Simulation summary

marcasite-type RuTe2 (Pnnm); r2SCAN; Fröhlich effective mass for holes 0.42 m_e; Frohlich mass (electron) 0.90 m_e
In₇GaP₈ (F4̄3m); r2SCAN; Fröhlich effective mass for holes 0.49 m_e; Frohlich mass (electron) 0.092 m_e
β-triboron silicide; r2SCAN; Fröhlich effective mass for holes 0.83 m_e; Frohlich mass (electron) 0.53 m_e
ScGa₇N₈ (Cm); r2SCAN; Fröhlich effective mass for holes 1.7 m_e; Frohlich mass (electron) 0.21 m_e